DFT results

Crystal  Symmetry  System  Method  Result  measured
lanthanum yttrium nickel germanide (LaYNi2Ge2)  P-3m1  -  r2SCAN  mean Bader atomic volume of lanthanum 22.4 Å3; mean Bader atomic volume of yttrium 15.2 Å3; mean Bader atomic volume of nickel 17.8 Å3; mean Bader atomic volume of germanium 23.0 Å3  -
body-centered tetragonal In(101) slab  -  terminated by In over In  r2SCAN  WF 3.91 eV  In (I4/mmm): work function = 4.02 eV
Pm-3m TiRu(100) on Ccce AuSn4(010)  -  -  r2SCAN+rVV10  separation work 3.44 J/m²; shortest distance across the interface 2.70 Å; work function of TiRu minus that of AuSn4 -0.38 eV  -
Pt-Al compound Pt5Al3  Pbam  point defect Co_{Pt} (next to 5 Al and 7 Pt), 1 out of 20  PBEsol  substitutional energy 0.75 eV  -